{"compound": "tetragonal intermetallic Ta2CrRu", "space_group": "P4/mmm", "method": "r2SCAN", "average volume per atom [Å³ per atom]": 15.2}
{"compound": "tetragonal molybdenum manganese arsenide MoMnAs", "space_group": "P4/nmm", "method": "HSE06", "calculated energy band gap [eV]": 0.00}
{"compound": "SrNi2Rh", "space_group": "R3m", "method": "r2SCAN", "4d-projected local density of states at the Fermi level per eV per strontium atom": 0.12, "3d-projected local density of states at the Fermi level per eV per nickel atom": 1.09, "4d-projected local density of states at the Fermi level per eV per rhodium atom": 0.87}
{"compound": "ZnGa2Te2S2", "space_group": "P1", "method": "r2SCAN with spin–orbit coupling", "thermoelectric power of the undoped crystal along its lowest-resistivity direction at 900 K [μV K⁻¹]": -307, "Seebeck coeff. (intrinsic, 2nd most conductive direction, 900 K) [μV K⁻¹]": -732, "900 K undoped thermopower along the axis of third-highest σ [μV K⁻¹]": -924}
{"compound": "orthorhombic intermetallic TaGa", "space_group": "Cmmm", "method": "r2SCAN+rVV10", "⟨vF⟩ [10⁵ m/s]": 5.955}
{"compound": "monoclinic intermetallic TiCo5", "space_group": "Cm", "system": "(010) biaxial strain, ε = +1.5%", "method": "PBEsol+DMFT", "maximum PM-phase persistent d-shell moment [Bohr magnetons]": 0.530, "highest instantaneous on-site magnetic moment of the d electrons [Bohr magnetons]": 1.627, "quasiparticle mass enhancement 1/Z": 1.796}
{"compound": "Ba2LaZnSe5", "space_group": "Cmc21", "method": "HSE06", "calculated Eg (direct) [eV]": 0.98}
{"compound": "tetragonal magnesium nickel silicide MgNiSi", "space_group": "P4/nmm", "system": "Ni-site Cu, 1 in every 8 substituted", "method": "LDA", "remark": "doubtful: it includes the strain energy of another functional's geometry", "substitutional energy [eV]": 0.81}
{"compound": "tetragonal Hf4Ta4GeSi8As3SeS3", "space_group": "P4mm", "method": "r2SCAN, with faces that a learned potential relaxed and DFT didn't", "energy of formation of a 5 nm nanocrystal based on surface slabs optimised with an ML potential instead of DFT [eV per atom]": -0.672}
{"compound": "tetragonal lanthanum nickel bismuth arsenide LaNi2BiAs", "space_group": "P4/nmm", "method": "r2SCAN", "imaginary part of the dielectric constant due to interband transitions at 0.5 eV": 55, "imaginary part of the dielectric constant due to interband transitions at 0.75 eV": 48, "imaginary part of the dielectric constant due to interband transitions at 1 eV": 30, "imaginary part of the dielectric constant due to interband transitions at 1.25 eV": 18, "imaginary part of the dielectric constant due to interband transitions at 1.5 eV": 17, "imaginary part of the dielectric constant due to interband transitions at 2 eV": 16}
{"compound": "tetragonal samarium cobalt boride SmCo4B4", "space_group": "P42/n", "system": "neutral vacancy on the Co sublattice, cobalt-rich environment", "method": "r2SCAN", "energy of formation with atoms fixed at their unrelaxed positions [eV]": 2.71, "change in net magnetisation with 4f moments omitted [Bohr magnetons]": 1.5}
{"compound": "Sc2TaN3O", "space_group": "Immm", "method": "HISS", "me* [m0]": 0.27}
{"compound": "tetragonal Mn2Ir2Co2GaSi", "space_group": "P-4m2", "method": "rev-vdW-DF2", "density of electronic states g(E) within roughly 0.4 eV on either side of the Fermi level [states/eV per atom]": 0.426, "spin polarisation in the vicinity of the Fermi level [%]": 74.66, "largest single-site spin moment (m_max) [Bohr magnetons]": 3.240}
{"compound": "orthorhombic intermetallic ZrWAl", "space_group": "Imma", "method": "r2SCAN", "single-crystal elastic constant C44 [GPa]": 108, "single-crystal elastic constant C55 [GPa]": 93.0, "single-crystal elastic constant C66 [GPa]": 77.9}
{"compound": "stannite CuZn2InS4", "space_group": "I-42m", "system": "vacancy on the Zn sublattice", "method": "r2SCAN with HSE06 band edges", "remark": "further charges may be stable", "number of singly occupied orbitals in the -1 charge state": 1, "number of singly occupied orbitals in the -2 charge state": 0.00}
{"compound": "tetragonal intermetallic MnAuAl", "space_group": "P4/mmm", "method": "r2SCAN", "3d-projected local density of states at the Fermi level per eV per manganese atom": 0.43, "5d-projected local density of states at the Fermi level per eV per gold atom": 0.068, "3p-projected local density of states at the Fermi level per eV per aluminum atom": 0.21}